SrLi2GeO4 (P3121, #152); r2SCAN; mean electron effective mass: 0.54 electron masses
nickel manganese tantalum oxide Ni2MnTaO6 (R3, #146); HSE06; largest spin moment on one atom: 3.891 μB